Calculated properties

* tetragonal thallium tetrafluoroaluminate in I4/mcm: r²SCAN net moment 0.00 μB/formula unit